DFT results

compound	symmetry	system	functional	result
LaCa2SbN	P4/mmm	-	r²SCAN	Fermi-level density of states g(EF) in the presence of SOC 0.43 per eV per atom
LiMn2(PO4)2·2H2O	P1	-	r2SCAN+U shifted to the HSE06 gap	refractive index n (λ → ∞) 1.69; electronic dielectric constant 2.87; real part of the complex refractive index at 589 nm 1.74; zero-frequency electronic birefringence Δn(0) 0.156; birefringence at 589 nm 0.192; photon energy at which the direct absorption coefficient reaches 1 μm⁻¹ 2.33 eV
PuLi3Cl8	R-3m	-	r2SCAN+rVV10	volume 23.2 Å³ per atom
Ti3SiN4	Pm-3m	Si 2p core level, reference: silicon, in space group 227	r²SCAN	EB referred to the Fermi level 101.06 eV; binding energy shift ΔEB 2.27 eV; core-level shift excluding final-state screening 3.08 eV; screening correction to the initial-state core-level shift -0.81 eV
cadmium metavanadate (CdV2O6)	C2/m	-	r²SCAN	Pugh's ductility index (B/G) 1.35; longitudinal acoustic velocity 4.29 km s⁻¹; shear-wave speed cs 2.62 km s⁻¹; Debye velocity 2.90 km s⁻¹; Debye temperature 361 K; glass limit of κ_lat 0.93 W/(m·K)
ZnAu4Mg2Sc	R-3m	-	r²SCAN	first-neighbor distance r(Au–Zn) 2.73 angstrom; first-neighbor distance r(Mg–Au) 2.80 angstrom; first-neighbor distance r(Sc–Au) 2.84 angstrom
V4Mo3W	Fmmm	-	GGA-PBEsol	lowest ω_opt(Γ) (< 0 if imaginary) 155.3 cm⁻¹
aluminium thiophosphate (AlPS4)	P-42c	native S interstitial	HSE	(0/1+) charge transition level above the VBM 0.27 eV; (0/1+) charge transition level below the CBM 3.45 eV; (2-/0) charge transition level above the VBM 2.92 eV; (2-/0) charge transition level below the CBM 0.80 eV